At the DFT (LDA) level, VReS3Se (P3m1) (on the lattice of WReS3Se) shows a net magnetization of 0.0 μB per atom.
At the OFR2 level, BaAg2MnS4 (I222) (+2.25% shear strain between [001] and [100]) shows a net magnetization of 0.4 μB per atom.
According to DFT (LDA), NpPd₂Ge₂ (I4/mmm) has a net magnetization of 0.8 μB per atom.
According to DFT (r2SCAN), Ni2Pt9Zn (P4/mmm) has a net magnetization of 0.0 μB per atom.